Ir2AlSr6O12 in C2/m, #12; HSE06; maximum absolute site-projected moment within Ir spheres: 0.72 μ_B; maximum absolute site-projected moment within O spheres: 0.24 μ_B
MoSrO3 in C2/m, #12; HSE06; maximum absolute site-projected moment within Mo spheres: 0.96 μ_B
UMoO5 in C2/c; HSE06; maximum absolute site-projected moment within Mo spheres: 0.97 μ_B; maximum absolute site-projected moment within U spheres: 0.18 μ_B
Ti5Fe7O18 in P1, #1; HSE06; maximum absolute site-projected moment within Fe spheres: 3.98 μ_B; maximum absolute site-projected moment within O spheres: 0.12 μ_B